{"compound": "Ti2InGe", "space_group": "P4/mmm", "method": "PBEsol+DMFT", "coefficient of the T-linear term in the electronic heat capacity [mJ/(mol K²)]": 5.804}
{"compound": "AlCo2Si2", "space_group": "P-3m1", "system": "(0001) biaxial strain, ε = -2%", "method": "PBEsol+DMFT", "coefficient of the T-linear term in the electronic heat capacity [mJ/(mol K²)]": 3.605}
{"compound": "Au3Ag8Pd", "space_group": "P2/m", "method": "r²SCAN", "ΔE_hull [meV per atom]": 7, "atomisation energy per atom [eV per atom]": 3.18, "N(E_F) [per eV per atom]": 0.25, "bare Sommerfeld coefficient [mJ/(mol K²)]": 7.1, "theoretical density [g/cm^3]": 12.64, "ΔE_f with SOC [eV per atom]": -0.072}
{"compound": "Zn2Au2Ca3As4", "space_group": "P-3m1", "method": "r²SCAN", "ΔE_hull [meV per atom]": 22, "atomisation energy per atom [eV per atom]": 3.39, "N(E_F) [per eV per atom]": 0.03, "bare Sommerfeld coefficient [mJ/(mol K²)]": 0.8, "theoretical density [g/cm^3]": 6.49, "ΔE_f with SOC [eV per atom]": -0.893}
{"compound": "FeRh4Ir4", "space_group": "I4/mmm", "method": "r²SCAN", "ΔE_hull [meV per atom]": 23, "atomisation energy per atom [eV per atom]": 6.15, "N(E_F) [per eV per atom]": 1.08, "bare Sommerfeld coefficient [mJ/(mol K²)]": 22.77, "theoretical density [g/cm^3]": 16.56, "ΔE_f with SOC [eV per atom]": -0.063}
{"compound": "Ir6WNb", "space_group": "P4/mmm", "method": "r²SCAN", "ΔE_hull [meV per atom]": 31, "atomisation energy per atom [eV per atom]": 7.64, "N(E_F) [per eV per atom]": 0.40, "bare Sommerfeld coefficient [mJ/(mol K²)]": 7.52, "theoretical density [g/cm^3]": 20.25, "ΔE_f with SOC [eV per atom]": -0.488}
{"compound": "CuPdLaSi2", "space_group": "I-4m2", "method": "r²SCAN", "ΔE_hull [meV per atom]": 0.0, "atomisation energy per atom [eV per atom]": 5.04, "N(E_F) [per eV per atom]": 0.36, "bare Sommerfeld coefficient [mJ/(mol K²)]": 4.20, "theoretical density [g/cm^3]": 6.84}
{"compound": "Ag2AsSe2S", "space_group": "Cmc2_1", "method": "r2SCAN+rVV10", "ΔE_hull [meV per atom]": 94, "atomisation energy per atom [eV per atom]": 3.03, "N(E_F) [per eV per atom]": 0.27, "bare Sommerfeld coefficient [mJ/(mol K²)]": 3.90, "theoretical density [g/cm^3]": 5.47}
{"compound": "Cu3SF2", "space_group": "Imm2", "method": "r²SCAN", "ΔE_hull [meV per atom]": 101, "atomisation energy per atom [eV per atom]": 3.66, "N(E_F) [per eV per atom]": 0.32, "bare Sommerfeld coefficient [mJ/(mol K²)]": 4.56, "theoretical density [g/cm^3]": 5.76}
{"compound": "RhCa4", "space_group": "Cmce", "method": "r2SCAN+rVV10", "ΔE_hull [meV per atom]": 37, "atomisation energy per atom [eV per atom]": 3.13, "N(E_F) [per eV per atom]": 0.61, "bare Sommerfeld coefficient [mJ/(mol K²)]": 7.25, "theoretical density [g/cm^3]": 2.49}
{"compound": "Ga3RhScY2Si2", "space_group": "Amm2", "method": "r²SCAN", "ΔE_hull [meV per atom]": 72, "atomisation energy per atom [eV per atom]": 4.79, "N(E_F) [per eV per atom]": 0.24, "bare Sommerfeld coefficient [mJ/(mol K²)]": 5.13, "theoretical density [g/cm^3]": 5.96}
{"compound": "GaMgCaBa", "space_group": "F-43m", "method": "r²SCAN", "ΔE_hull [meV per atom]": 116, "atomisation energy per atom [eV per atom]": 2.37, "N(E_F) [per eV per atom]": 0.78, "bare Sommerfeld coefficient [mJ/(mol K²)]": 7.36, "theoretical density [g/cm^3]": 3.51}
{"compound": "Co4Ni3Cu", "space_group": "P2/m", "method": "PBEsol+DMFT", "coefficient of the T-linear term in the electronic heat capacity [mJ/(mol K²)]": 141.28}
{"compound": "OsMn5", "space_group": "Cmmm", "method": "PBEsol+DMFT", "coefficient of the T-linear term in the electronic heat capacity [mJ/(mol K²)]": 45.552}
{"compound": "Cd3SeS2", "space_group": "Fdd2", "method": "r2SCAN+rVV10", "S_vib at 50 K [J/(mol K)]": 43.8, "S_vib at 100 K [J/(mol K)]": 97.2, "S_vib at 200 K [J/(mol K)]": 177.6, "S_vib at 298 K [J/(mol K)]": 231.6, "S_vib at 600 K [J/(mol K)]": 333.0, "S_vib at 1000 K [J/(mol K)]": 408.6}
{"compound": "AlIn3As2Sb2", "space_group": "Fmm2", "method": "r²SCAN", "frequency of the lowest Γ-point optical mode (negative values denote imaginary frequencies) [cm^-1]": 51.72, "direction-averaged CLTE at 300 K [×10⁻⁶ K⁻¹]": 5.381, "Gruneisen gamma at 300 K": 0.661, "isobaric heat capacity at 300 K [J/(mol K)]": 189.44, "entropy at 298.15 K [J/(mol K)]": 306.48}
{"compound": "Zn2Au2Y3Si4", "space_group": "Immm", "method": "r²SCAN", "ΔE_hull [meV per atom]": 70, "atomisation energy per atom [eV per atom]": 4.37, "N(E_F) [per eV per atom]": 0.32, "bare Sommerfeld coefficient [mJ/(mol K²)]": 8.2, "theoretical density [g/cm^3]": 7.18, "ΔE_f with SOC [eV per atom]": -0.670}
{"compound": "AmBi2O4Br", "space_group": "P4/mmm", "method": "r²SCAN", "ΔE_hull [meV per atom]": 0.0, "atomisation energy per atom [eV per atom]": 4.42, "N(E_F) [per eV per atom]": 0.09, "bare Sommerfeld coefficient [mJ/(mol K²)]": 1.68, "theoretical density [g/cm^3]": 9.28, "ΔE_f with SOC [eV per atom]": -1.880}
{"compound": "Cu3Sn with Sb on 4 of 10 Sn sites", "method": "r²SCAN", "relative volume change upon formation from the pure elements [%]": -10.4, "formation enthalpy ΔH_f [eV/atom]": 0.0374, "energy relative to competing phases [eV/atom]": 0.053}
{"compound": "FeNi4In5", "space_group": "P4/mmm", "method": "PBEsol+DMFT", "coefficient of the T-linear term in the electronic heat capacity [mJ/(mol K²)]": 42.94}
{"compound": "AlGaCoO4", "space_group": "P4_1", "method": "r2SCAN+U", "S_vib at 50 K [J/(mol K)]": 2.8, "S_vib at 100 K [J/(mol K)]": 16.8, "S_vib at 200 K [J/(mol K)]": 60.2, "S_vib at 298 K [J/(mol K)]": 103.6, "S_vib at 600 K [J/(mol K)]": 205.1, "S_vib at 1000 K [J/(mol K)]": 289.1}
{"compound": "WPt", "space_group": "Pmma", "method": "r²SCAN", "frequency of the lowest Γ-point optical mode (negative values denote imaginary frequencies) [cm^-1]": 88.68, "direction-averaged CLTE at 300 K [×10⁻⁶ K⁻¹]": 6.248, "Gruneisen gamma at 300 K": 2.287, "isobaric heat capacity at 300 K [J/(mol K)]": 49.28, "entropy at 298.15 K [J/(mol K)]": 71.68}
{"compound": "Ga2NiRh3", "space_group": "P-3m1", "method": "PBEsol+DMFT", "coefficient of the T-linear term in the electronic heat capacity [mJ/(mol K²)]": 27.036}
{"compound": "In2AuNi2Co", "space_group": "P-4m2", "method": "PBEsol+DMFT", "remark": "not the ground state", "coefficient of the T-linear term in the electronic heat capacity [mJ/(mol K²)]": 68.04}